We ran r2SCANh on Cs2HfS3 (space group C2/m) and found that its unit-cell volume is 910.8 Å³ and its number of atoms in the cell is 24.

When titanium(II) oxide (space group P-62m) is calculated with PET-OMat-S (machine-learned potential), the unit-cell volume (Z = 3) is 63.00 Å³ and the volume per atom is 10.50 Å³.

When Ag2SiTe3 (space group Cmc21) is calculated with r2SCAN+rVV10, the unit-cell volume (24 atoms) is 717.6 Å³.

We ran DFT (r2SCAN) on H6NiYb (space group R-3m) and found that its unit-cell volume (hexagonal axes, 24 atoms) is 187.2 Å³.

When Al3InSbTe3 (space group Immm) is calculated with DFT (r2SCAN), the unit-cell volume is 413.2 Å³, the number of atoms in the cell is 16 and the volume per atom is 25.83 Å³.

We ran r2SCAN+rVV10+SOC on S4SnW (space group Pmmn) and found that its unit-cell volume (Z = 2) is 251.4 Å³.

When ScLaAl2O6 (space group P-3m1) is calculated with DFT (r2SCAN), the unit-cell volume (Z = 1) is 118.4 Å³.

When Rh5Y (space group P6/mmm) is calculated with DFT (PBEsol), the unit-cell volume (6 atoms) is 98.04 Å³ and the volume per atom is 16.34 Å³.

We ran PET-OMAD-S (machine-learned potential) on AlSn (space group P-6m2) and found that its unit-cell volume is 48.66 Å³, its number of formula units Z is 1 and its volume per atom is 24.33 Å³.

When Nb6PdV (space group I4/mmm) is calculated with DFT (r2SCAN), the unit-cell volume is 273.4 Å³ and the number of atoms in the cell is 16.

When Al4As4InN (space group Imm2) is calculated with DFT (PBEsol), the unit-cell volume (Z = 2) is 416.3 Å³.

When Al3Ru2 (space group I4/mmm) is calculated with OFR2, the unit-cell volume (10 atoms) is 134.4 Å³.

When Rb2Cs2PBr (space group R-3m) is calculated with DFT (PBE), the unit-cell volume (hexagonal axes) is 924.8 Å³ and the number of formula units Z is 3.

We ran hybrid DFT (HSE06) on N3STm4 (space group R-3m) and found that its unit-cell volume (hexagonal axes) is 361.4 Å³ and its number of formula units Z is 3.

When Cd7MnSeTe7 (space group Pmm2) is calculated with SevenNet-0 (machine-learned potential), the unit-cell volume (Z = 1) is 557.1 Å³.

When GaSb4Tl3 (space group Pm) is calculated with r2SCAN+rVV10, the unit-cell volume (8 atoms) is 237.8 Å³.

We ran DFT (r2SCAN) on fcc aluminium and found that its unit-cell volume is 63.49 Å³, its number of atoms in the cell is 4 and its volume per atom is 15.87 Å³.

When tetragonal chromium monoboride is calculated with DFT (PBEsol), the unit-cell volume (16 atoms) is 130.0 Å³.

When F6GaTa (space group Fm-3m) is calculated with r2SCAN+SOC, the unit-cell volume (Z = 4) is 742.0 Å³ and the volume per atom is 23.19 Å³.

When LaMnSbO (space group P4/nmm) is calculated with r2SCAN+rVV10, the unit-cell volume is 170.3 Å³, the number of atoms in the cell is 8 and the volume per atom is 21.29 Å³.

We ran DFT (PBE) on manganese monosulfide (space group P-3m1) and found that its unit-cell volume is 93.76 Å³ and its number of formula units Z is 2.

When Al2CuNi (space group P4/mmm) is calculated with PET-MAD-S 1.6 (machine-learned potential), the unit-cell volume is 49.04 Å³, the number of formula units Z is 1 and the volume per atom is 12.26 Å³.

When Ac2CaTe4 (space group I-42d) is calculated with r2SCAN+rVV10, the unit-cell volume is 961.2 Å³ and the number of formula units Z is 4.

We ran r2SCAN+rVV10 on Nb2Te3 (space group C2/m) and found that its unit-cell volume is 495.6 Å³, its number of formula units Z is 4 and its volume per atom is 24.78 Å³.